Calculated properties

Pd₂IrO₆ (space group Pnnm) / r²SCAN (remark: metallic, and in good metals electrons carry most of the heat) / Pugh ratio (K/G) 2.25 / longitudinal elastic wave velocity (vl) 6.14 km s⁻¹ / speed of sound (transverse waves) 3.24 km s⁻¹ / average sound velocity 3.63 km s⁻¹ / ΘD 491 K / amorphous limit of the lattice thermal conductivity 1.5 W/(m·K)
Pt₃Au (space group R3̄m) / r²SCAN (remark: metallic, and in good metals electrons carry most of the heat) / Pugh ratio (K/G) 4.88 / longitudinal elastic wave velocity (vl) 3.84 km s⁻¹ / speed of sound (transverse waves) 1.54 km s⁻¹ / average sound velocity 1.74 km s⁻¹ / ΘD 207 K / amorphous limit of the lattice thermal conductivity 0.61 W/(m·K)
copper(II) sulfate (space group P2₁/m) / r2SCAN+rVV10 / Pugh ratio (K/G) 1.49 / longitudinal elastic wave velocity (vl) 3.83 km s⁻¹ / speed of sound (transverse waves) 2.28 km s⁻¹ / average sound velocity 2.52 km s⁻¹ / ΘD 326 K / amorphous limit of the lattice thermal conductivity 0.88 W/(m·K)
CaMgF₄ (space group C2/c) / r²SCAN / Pugh ratio (K/G) 1.97 / longitudinal elastic wave velocity (vl) 6.70 km s⁻¹ / speed of sound (transverse waves) 3.69 km s⁻¹ / average sound velocity 4.11 km s⁻¹ / ΘD 531 K / amorphous limit of the lattice thermal conductivity 1.5 W/(m·K)
Pb₂YSbO₆ (space group C2/m) / r²SCAN / Pugh ratio (K/G) 2.97 / longitudinal elastic wave velocity (vl) 4.93 km s⁻¹ / speed of sound (transverse waves) 2.38 km s⁻¹ / average sound velocity 2.67 km s⁻¹ / ΘD 328 K / amorphous limit of the lattice thermal conductivity 0.91 W/(m·K)
Zr₂TaRh₃ (space group Immm) / r²SCAN (remark: metallic, and in good metals electrons carry most of the heat) / Pugh ratio (K/G) 2.99 / longitudinal elastic wave velocity (vl) 5.14 km s⁻¹ / speed of sound (transverse waves) 2.47 km s⁻¹ / average sound velocity 2.78 km s⁻¹ / ΘD 318 K / amorphous limit of the lattice thermal conductivity 0.83 W/(m·K)
La₂Ni₃RuP₄ (space group P4̄m2) / r²SCAN (remark: metallic, and in good metals electrons carry most of the heat) / Pugh ratio (K/G) 1.86 / longitudinal elastic wave velocity (vl) 5.83 km s⁻¹ / speed of sound (transverse waves) 3.26 km s⁻¹ / average sound velocity 3.63 km s⁻¹ / ΘD 431 K / amorphous limit of the lattice thermal conductivity 1.1 W/(m·K)
Ni₇GeAs₂ (space group I4/mmm) / r²SCAN (remark: metallic, and in good metals electrons carry most of the heat) / Pugh ratio (K/G) 2.64 / longitudinal elastic wave velocity (vl) 5.69 km s⁻¹ / speed of sound (transverse waves) 2.86 km s⁻¹ / average sound velocity 3.20 km s⁻¹ / ΘD 413 K / amorphous limit of the lattice thermal conductivity 1.2 W/(m·K)
Ca₂Cu₃Zn₂ (space group C2/m) / r²SCAN (remark: metallic, and in good metals electrons carry most of the heat) / Pugh ratio (K/G) 2.47 / longitudinal elastic wave velocity (vl) 4.22 km s⁻¹ / speed of sound (transverse waves) 2.16 km s⁻¹ / average sound velocity 2.42 km s⁻¹ / ΘD 272 K / amorphous limit of the lattice thermal conductivity 0.68 W/(m·K)
BaAl4O7 (space group Pnma) / r²SCAN / Pugh ratio (K/G) 1.59 / longitudinal elastic wave velocity (vl) 6.37 km s⁻¹ / speed of sound (transverse waves) 3.73 km s⁻¹ / average sound velocity 4.13 km s⁻¹ / ΘD 515 K / amorphous limit of the lattice thermal conductivity 1.3 W/(m·K)
Ba5SrBi4 (space group C2/m) / r2SCAN+rVV10 / Pugh ratio (K/G) 2.27 / longitudinal elastic wave velocity (vl) 2.61 km s⁻¹ / speed of sound (transverse waves) 1.38 km s⁻¹ / average sound velocity 1.54 km s⁻¹ / ΘD 129 K / amorphous limit of the lattice thermal conductivity 0.24 W/(m·K)
SrCaMgSbAs (space group Cmc21) / r2SCAN+rVV10 / Pugh ratio (K/G) 1.58 / longitudinal elastic wave velocity (vl) 4.42 km s⁻¹ / speed of sound (transverse waves) 2.59 km s⁻¹ / average sound velocity 2.87 km s⁻¹ / ΘD 278 K / amorphous limit of the lattice thermal conductivity 0.56 W/(m·K)